Simulation summary

## Co2MnGe (Cmcm)
r2SCAN results
crystallographic density D_x: 8.77 g/cm^3
energy relative to competing phases: 53 meV per atom
E_coh per atom: 4.36 eV atom⁻¹
total density of states (TDOS) at E_F: 0.36 per eV per atom

## ScInAu2O6 (P2/m)
r2SCAN results
crystallographic density D_x: 8.242 g/cm^3
mean nearest-neighbour (NN) spacing: 2.017 angstrom
unit-cell edge length a: 6.489 angstrom
unit cell dimension b: 3.187 angstrom
length of lattice vector c: 6.496 angstrom
angle β between the conventional lattice vectors a and c: 103.0 deg

## NaAuC2 (P4/mmm)
HSE06 results
crystallographic density D_x: 5.395 g/cm^3
mean nearest-neighbour (NN) spacing: 1.803 angstrom
unit-cell edge length a: 3.795 angstrom
length of lattice vector c: 5.214 angstrom

## MgCd5S6 (C222)
r2SCAN results
crystallographic density D_x: 4.327 g/cm^3
mean nearest-neighbour (NN) spacing: 2.506 angstrom
unit-cell edge length a: 5.842 angstrom
unit cell dimension b: 17.52 angstrom
length of lattice vector c: 5.841 angstrom
average of the 4 shortest interatomic distances from the S site: 2.530 angstrom

## MnFeV2O8 (P1)
r2SCAN+U results
crystallographic density D_x: 4.71 g/cm^3

## Rb3Au4In (R3m)
r2SCAN results
crystallographic density D_x: 7.21 g/cm^3
E_coh per atom: 2.56 eV atom⁻¹
total density of states (TDOS) at E_F: 0.214 per eV per atom

## zinc-blende PbTe (F-43m)
PBEsol results
crystallographic density D_x: 5.978 g/cm^3
mean nearest-neighbour (NN) spacing: 3.114 angstrom
unit-cell edge length a: 7.192 angstrom
average of the 4 shortest interatomic distances from the Pb site: 3.114 angstrom
measured: PbTe (altaite, Fm-3m): density 8.15 g/cm³ (298 K)

## defect chalcopyrite CdGa2S4
r2SCAN+rVV10 results
crystallographic density D_x: 4.03 g/cm^3
energy relative to competing phases: -30 meV per atom
E_coh per atom: 3.66 eV atom⁻¹
measured: density 4.03 g/cm³ (defect chalcopyrite)

## amorphous Si88Na12 oxide
r2SCAN+rVV10 results
remark: a learned potential made the glass
dens.: 2.283 g/cm^3
Young's modulus of elasticity: 66.791 GPa
average cation coordination number: 4.184
mean bond length ⟨d⟩: 1.763 angstrom
formation energy E_f: -2.914 eV atom⁻¹

## glassy Fe0.69Nb0.07Ge0.06B0.18
r2SCAN results
remark: a learned potential made the glass
mass density ρ_m: 7.53 g/cm^3

## amorphous Ge27Se45Te28
r2SCAN+rVV10 results
remark: a learned potential made the glass
mass density ρ_m: 4.63 g/cm^3

## BaSrYVO6 (I-4)
HSE06 results
crystallographic density D_x: 5.657 g/cm^3
mean nearest-neighbour (NN) spacing: 2.079 angstrom
unit-cell edge length a: 5.741 angstrom
length of lattice vector c: 8.207 angstrom
average of the 6 shortest interatomic distances from the V site: 1.878 angstrom